Computed values

According to r²SCAN with HSE06 band edges, O vacancy in SrWON2 (space group P1) (site 1a at 0.49 0.0 0.04, in equilibrium with the phases into which the crystal would decompose) (remark: further charges may be stable) has an E_form at the VBM (q = +2) of -2.22 eV, an E_form at the VBM (q = +1) of -0.93 eV and an E_form at the VBM (q = 0) of 0.15 eV.
At the HSE06+SOC level, IrSiTe (space group P21/c, no. 14) shows an intrinsic conductivity normalised by the relaxation time τ at 900 K of 0.0018 ×10¹⁸ per Ω m s.
At the r2SCAN level, GeLu2O5 (space group P21/c, no. 14) shows a lutetium phonon band centre of 137 cm⁻¹, a germanium phonon band centre of 304 cm⁻¹ and an oxygen phonon band centre of 452 cm⁻¹.
According to r2SCAN, In4NAs3 (space group Amm2) has an a-axis length of 4.108 Å, a b-axis lattice constant of 8.282 Å, a unit-cell edge length c of 11.68 Å, a ρ of 5.837 g/cm3, a nearest-neighbor distance averaged over all atoms of 2.413 Å and a shortest As–neighbor distance in the first coordination shell of 2.556 Å.